First-principles data

a-Ge₁₇S₈₃ by r2SCAN with HSE06's shift (remark: a learned potential made the glass) => RI at 1550 nm 2.064
amorphous Ge39Si10Te31Se20 by r2SCAN with HSE06's shift (remark: a learned potential made the glass) => RI at 1550 nm 3.904
a-Ag₁₁Ge₆Te₈₃ by r2SCAN with HSE06's shift (remark: a learned potential made the glass) => RI at 1550 nm 5.194
a-Ge₉Sb₁₅Te₅₆S₂₀ by r2SCAN with HSE06's shift (remark: a learned potential made the glass) => RI at 1550 nm 3.996
amorphous P5Se95 by r2SCAN with HSE06's shift (remark: a learned potential made the glass) => RI at 1550 nm 2.663
a-As₃₅Te₆₀Se₅ by r2SCAN with HSE06's shift (remark: a learned potential made the glass) => RI at 1550 nm 4.391
a-In₁₈Ge₂₈Se₅₄ by r2SCAN with HSE06's shift (remark: a learned potential made the glass) => RI at 1550 nm 3.468
a-Ga₂₇Te₂₇Se₄₆ by r2SCAN with HSE06's shift (remark: a learned potential made the glass) => RI at 1550 nm 3.164
a-Ge₂₉Te₃₃Se₃₈ by r2SCAN with HSE06's shift (remark: a learned potential made the glass) => RI at 1550 nm 3.172
a-Sb₃₁Te₃₇Se₃₂ by r2SCAN with HSE06's shift (remark: a learned potential made the glass) => RI at 1550 nm 4.584
a-Ge₂₂Sb₂₉Te₄₉ by r2SCAN with HSE06's shift (remark: a learned potential made the glass) => RI at 1550 nm 5.308
a-Ge₂₂As₄₂Se₃₆ by r2SCAN with HSE06's shift (remark: a learned potential made the glass) => RI at 1550 nm 3.355
amorphous Ge24Se62Te14 by r2SCAN with HSE06's shift (remark: a learned potential made the glass) => RI at 1550 nm 2.639